We ran r2SCAN on alpha-MgH2 and found that its highest phonon frequency is 1517 cm-1, its mean phonon frequency is 757 cm-1, its Debye temperature of the mean phonon frequency is 1451 K, its widest phonon gap is 54 cm-1, its zero point energy is 140.7 meV/atom and its isochoric specific heat at 298 K is 1.30 J/(g K).
When InGaN2 (Pmc21) is calculated with r2SCAN, the highest phonon frequency is 683 cm-1, the highest longitudinal phonon frequency at gamma is 683 cm-1, the mean phonon frequency is 374 cm-1, the Debye temperature of the mean phonon frequency is 717 K, the widest phonon gap is 187 cm-1 and the zero point energy is 69.5 meV/atom.
When LaHgTc2O8 (P-3m1) is calculated with r2SCAN+rVV10 (remark: has imaginary modes; may be too low, without LO-TO splitting), the highest phonon frequency is 956 cm-1.
Experiment gives CdI2 (CdI2 type, P-3m1) a Debye temperature of 123.7 K (298 K, from elastic constants, Hill average of single-crystal elastic constants, Brillouin scattering). When 6H-CdI2 (P3m1) is calculated with r2SCAN+rVV10, the highest phonon frequency is 150 cm-1, the mean phonon frequency is 80 cm-1, the Debye temperature of the mean phonon frequency is 153 K, the widest phonon gap is 0 cm-1, the zero point energy is 14.8 meV/atom and the isochoric specific heat at 298 K is 0.201 J/(g K).